Computed values

Crystal & Symmetry & Case & Theory & Remark & Result & measured \\
\hline
Sr$_{2}$TiIrO$_{6}$ & C2/m & - & DFT (r2SCAN) & - & total magnetic moment per atom 0.10 μB per atom & - \\
Ca$_{2}$LaNi$_{2}$ & C2/c & - & DFT (r2SCAN) & - & average Bader charge of Ca 1.09 e; average Bader charge of La 0.98 e; average Bader charge of Ni -1.44 e & - \\
Cr$_{2}$Pt$_{9}$Ga & P4/mmm & - & DFT (r2SCAN) & - & partial DOS of Cr 3d states at E$_{F}$ per eV and Cr atom 1.49; partial DOS of Pt 5d states at E$_{F}$ per eV and Pt atom 1.00; partial DOS of Ga 4s states at E$_{F}$ per eV and Ga atom 0.043; partial DOS of Ga 4p states at E$_{F}$ per eV and Ga atom 0.075 & - \\
Sc$_{4}$Pd$_{2}$Pt & R$\bar{3}$m & - & DFT (r2SCAN) & - & partial DOS of Sc 3d states at E$_{F}$ per eV and Sc atom 0.66; partial DOS of Pd 4d states at E$_{F}$ per eV and Pd atom 0.17; partial DOS of Pt 5d states at E$_{F}$ per eV and Pt atom 0.21 & - \\
tin disulfide (SnS$_{2}$) & Fdd2 & - & hybrid DFT (HSE06) & - & calculated band-gap energy 3.17 eV & SnS2 (2H, P-3m1): band gap = 2.2 eV (indirect) \\
cadmium selenate (CdSeO$_{4}$) & Pmn2$_{1}$ & - & DFT (r2SCAN) & signs depend on the cell's orientation & piezoelectric strain coefficient d$_{15}$ -17.5 pC/N; piezoelectric strain coefficient d$_{24}$ -2.5 pC/N; piezoelectric strain coefficient d$_{31}$ -19.8 pC/N; piezoelectric strain coefficient d$_{32}$ 15.0 pC/N; piezoelectric strain coefficient d$_{33}$ 18.0 pC/N & - \\
Sc2NiSn & P21/m & - & DFT (r2SCAN) & - & absorption cross section per unit volume of a small sphere in water from 400 to 700 nm 17 μm²/μm³; absorption cross section per unit volume of a small sphere in water from 700 to 1350 nm 4.8 μm²/μm³ & - \\
tellurium-I & - & holes & HSE06+SOC & - & 900 K Seebeck coefficient when doped to 1e+18 carriers per cubic centimeter 118 μV K⁻¹; 900 K Seebeck coefficient when doped to 1e+19 carriers per cubic centimeter 358 μV K⁻¹; 900 K Seebeck coefficient when doped to 1e+20 carriers per cubic centimeter 250 μV K⁻¹; 900 K Seebeck coefficient when doped to 1e+21 carriers per cubic centimeter 108 μV K⁻¹ & - \\